{"compound": "Fe3Ni", "space_group": "No. 65", "method": "r2SCAN meta-GGA", "d(log moment)/d(log volume)": 0.54, "bulk modulus B [GPa]": 180}
{"compound": "Nb3MnRu4", "space_group": "No. 47", "method": "r2SCAN meta-GGA", "d(log moment)/d(log volume)": 0.85, "bulk modulus B [GPa]": 231}
{"compound": "HoMn2Si2", "space_group": "No. 139", "method": "r2SCAN meta-GGA", "remark": "4f moments left out", "d(log moment)/d(log volume)": 1.01, "bulk modulus B [GPa]": 131}
{"compound": "ordered MnSe1.5S0.5", "space_group": "No. 164", "method": "r2SCAN+rVV10", "d(log moment)/d(log volume)": 0.08, "bulk modulus B [GPa]": 27.8}